First-principles data

- half-Heusler MnNiSb (F-43m, no. 216), (100) surface, a half-occupied layer of Ni termination above MnSb: r2SCAN meta-GGA workfunction 4.07 eV
- terbium gold antimonide (Tb5Au2Sb) (I4/mcm, no. 140): r2SCAN meta-GGA width of the photon-energy range with hyperbolic dispersion 0.00 eV, interband ε2 averaged over 800–2500 nm 36
- tetragonal CaMnO3: r2SCAN+U average Bader charge of Ca 1.61 e, average Bader charge of Mn 2.03 e, average Bader charge of O -1.21 e
- CaGeSeO6 (P312, no. 149): TASK CBM effective mass 0.83 mₑ